{"compound": "TaSeO5", "space_group": "P1", "method": "DFT-HSE06", "calculated E_g [eV]": 4.75}